Simulation summary

Calculations on AuSc17Ga6O36 (P1, no. 1) with HSE yield a net moment of 0.00 μB/formula unit.
Calculations on LaMnPS (P4/nmm, no. 129) with DFT-LDA (remark: another spin order may be lower) yield a net magnetic moment per f.u. of 1.51 Bohr magnetons.
Calculations on Li4NpO5 (I4/m, no. 87) with r²SCAN (remark: other calculations of this phase find no net moment) yield a magnetic moment of 1.0 μB/formula unit.
With r²SCAN, we obtain for FeRhAl2 (P4/mmm, no. 123) a M_tot of 0.00 μB per formula unit.
With HSE, we obtain for ThMgAsN (P4/nmm, no. 129) a magnetic moment of 0.00 μB/formula unit.
Calculations on Mn2Fe3Co8Si3 (Pm-3m, no. 221) with r²SCAN yield a magnetic moment per formula unit of 26.00 μB.
With r²SCAN, we obtain for Ti6GeN (R-3m, no. 166) a magnetic moment of 0.00 μB/formula unit.
Calculations on Mn2SiGe (P21) with AM05 yield a total spin moment of 3.41 μB/formula unit.
With PBE+U, we obtain for RbBaCrO3 (Cmce) (remark: another spin order may be lower) a total spin moment of 3.0 μB per formula unit.
Calculations on Sr3MgAu3 (C2/m, no. 12) with r²SCAN yield a magnetic moment of 0.00 μB/formula unit.
With r2SCAN+U, we obtain for Ba2GdMoO6 (C2/m) a total spin moment per formula unit of 0.00 μB.
Calculations on Sr2Co2O5 (P1, no. 1) with r2SCAN+U yield a magnetic moment of 1.00 μB/formula unit.
Calculations on Ca3Ga3Ge2TaO14 (P321, no. 150) with HSE yield a net magnetic moment of 0.00 μB per formula unit.
Calculations on K4MnO4 (P-1, no. 2) with r²SCAN (remark: the magnetic order is undecided) yield a net magnetic moment of 0.00 μB per formula unit.
Calculations on Fe2Sn13 (P-1, no. 2) with r²SCAN yield a total magnetic moment per formula unit of 0.00 μB.
Calculations on Ca4Pt3TiO12 (R-3, no. 148) with r²SCAN yield a magnetic moment of 0.00 μB/formula unit.